compound  symmetry  theory  result
1T-HfS2  P-3m1  r²SCAN+rVV10  effective mass of electrons in the (001) plane 0.48 m_e; m<sub>e</sub>* along c 2.5 m_e
InTiF6  P-1  r²SCAN+U  electron effective mass at 10° from [1−11] 2.7 m_e; electron effective mass at 9° from [11−1] 2.9 m_e; electron effective mass at 6° from [1−1−1] 5.5 m_e